Calculated properties

[DFT (r2SCAN)] HgMg2S2Se (#156): unit cell volume (Z = 1) = 149.0 Å³, volume per atom = 24.84 Å³
[r²SCAN+rVV10] rock-salt RbI (Fm-3m): cell volume = 389.5 Å³, number of atoms in the cell = 8
[DFT (r2SCAN)] TaNb11Si11B (P1): conventional cell volume (Z = 1) = 360.0 Å³
[DFT (PBEsol)] Bi2SbTe3 (P-3m1): conventional cell volume = 187.2 Å³, number of atoms in the cell = 6, volume per atom = 31.20 Å³
[DFT (r2SCAN)] SrHf3As4 (#194): unit cell volume = 350.9 Å³, number of atoms in the cell = 16
[r²SCAN+rVV10] MgAgAs-type ErNiSb: cell volume V = 243.6 Å³, number of formula units Z = 4
[DFT (PBEsol)] Ba3LaZn4 (#123): unit cell volume = 238.9 Å³, number of atoms in the cell = 8
[DFT (r2SCAN)] Ca6Si2Sb (#71): volume of the unit cell = 1058 Å³, number of atoms in the cell = 36, volume per atom = 29.40 Å³